First-principles data

According to a model fitted to full electron-phonon transport (PBEsol, on bands fitted to HSE06's), Sc2TeSe2 (space group Immm) has an n-type PF_max (averaged over directions, model fitted to full electron-phonon matrix elements) of 12 μW/(cm K²).